First-principles data

Formula	Symmetry	Theory	Remark	Result
Y2NBrCl2	C2/m	r2SCAN+rVV10 shifted to the HSE06 gap	-	589 nm refractive index along an indicatrix axis inclined at 27° to a 2.02; refractive index for 589 nm light polarised parallel to the b-axis 2.04; RI at 589 nm (60° from the c axis) 2.07
Pd5PbSb	P4/mmm	DFT (PBEsol)	doubtful	n(589 nm) 2.266
Cs2PrNdS4	P2/m	r2SCAN+rVV10 shifted to the HSE06 gap	-	refractive index at 589 nm normal to the ab plane 2.22; refractive index for 589 nm light polarised parallel to the b-axis 2.33; refractive index na at 589 nm 2.33
Sr2AcSbO6	P2_1/c	r2SCAN shifted to the HSE06 gap	-	principal refractive index at 589 nm (axis nearly normal to the ab plane) 1.89; refractive index for 589 nm light polarised parallel to the b-axis 1.91; 589 nm refractive index along an indicatrix axis inclined at 6° to a 1.91